1. Fe4CoAl5 (P4/mmm): r2SCAN meta-GGA volume of the unit cell 123.1 Å³, number of atoms in the cell 10
2. half-Heusler LaPtBi (F-43m): MACE-MPA-0 (machine-learned potential) volume of the unit cell (Z = 4) 335.1 Å³, volume per atom 27.93 Å³
3. Pb2NiO3F (P4/nmm): r2SCAN meta-GGA volume of the unit cell 194.5 Å³, number of formula units Z 2
4. ScRhNiHg (F-43m): PET-OMat-S (machine-learned potential) volume of the unit cell 259.9 Å³, number of formula units Z 4
5. AlB5N5Sb (Cm): r2SCAN+rVV10 volume of the unit cell 324.5 Å³, number of formula units Z 2, volume per atom 13.52 Å³
6. Ba2SrBi2 (P-3m1): DFT (PBEsol) volume of the unit cell (Z = 1) 215.1 Å³
7. SbF3 (Ama2): r2SCAN+D3(BJ) (remark: doubtful: two programs disagree under rev-vdW-DF2) volume of the unit cell (Z = 4) 244.3 Å³
8. zinc-blende CdS: DFT (PBE) volume of the unit cell 208.8 Å³, number of atoms in the cell 8
9. Zr6CoRu3Sn6 (P-6): PET-OMat-S (machine-learned potential) volume of the unit cell 321.6 Å³, number of formula units Z 1
10. rock-salt SrTe: DFT (PBEsol) volume of the unit cell (Z = 4) 288.2 Å³
11. CdHg3Se2Te2 (Cmm2): r2SCAN meta-GGA volume of the unit cell (16 atoms) 519.0 Å³
12. Na2MgSbBr (P4/nmm): optB86b-vdW volume of the unit cell (Z = 4) 552.4 Å³